Simulation summary

Cr₄ZrSe₈ in P3̄m1, fixed Cr₄TiSe₈ cell | DFT (r2SCAN) | density of states within about 0.4 eV of the Fermi level 0.300 states/eV per atom | spin polarisation near the Fermi level 55.43 % | largest spin moment on one atom 3.011 μB
tetragonal Cu₃AsS₄, substitutional phosphorus on the arsenic site (P_As), 1 of 4 replaced | DFT-PBEsol | density of states within about 0.4 eV of the Fermi level 0.225 states/eV per atom
Li₂MgIr in P4̄3m, substitutional manganese on the magnesium site (Mn_Mg) (next to 4 Ir, 4 Li and 6 Mg), 1 of 8 replaced | HSE12s | density of states within about 0.4 eV of the Fermi level 0.263 states/eV per atom | spin polarisation near the Fermi level 0.77 % | net spin moment of the cell 4.614 μB | largest spin moment on one atom 4.461 μB
SrMgCoGa₂ in P4/mmm, moments aligned ferromagnetically | DFT-PBEsol (remark: doubtful: the average over energy may be far from the value at the Fermi level itself, and can even change the other way) | density of states within about 0.4 eV of the Fermi level 0.587 states/eV per atom
C11b Cr₂Al in I4/mmm | HSE03 (remark: doubtful: the average over energy may be far from the value at the Fermi level itself, and can even change the other way) | density of states within about 0.4 eV of the Fermi level 0.519 states/eV per atom
TiPtCoCu in P2₁/m | SCAN+rVV10 (remark: doubtful: the average over energy may be far from the value at the Fermi level itself, and can even change the other way) | density of states within about 0.4 eV of the Fermi level 0.743 states/eV per atom
Sr4MoAlO8 in Cmmm, neutral O vacancy (next to 1 Al), 28-atom cell | DFT (r2SCAN) | density of states within about 0.4 eV of the Fermi level 0.161 states/eV per atom | spin polarisation near the Fermi level 93.26 % | net spin moment of the cell 4 μB
HfRhGe in P31m, Ga substituting for Ge (next to 3 Hf and 6 Rh), 1 in 9 | DFT-PBEsol | density of states within about 0.4 eV of the Fermi level 0.585 states/eV per atom
Hf₄TeSe₃ in I4mm | rev-vdW-DF2 | density of states within about 0.4 eV of the Fermi level 0.435 states/eV per atom
LaIrGe in P4/nmm | r²SCAN+rVV10 | density of states within about 0.4 eV of the Fermi level 0.636 states/eV per atom
theta-TaN in P-6m2 | rev-vdW-DF2 | density of states within about 0.4 eV of the Fermi level 0.053 states/eV per atom
Ni₂AgS₄ in P2/m, P = 6 GPa | hybrid DFT (HSE06) | density of states within about 0.4 eV of the Fermi level 0.128 states/eV per atom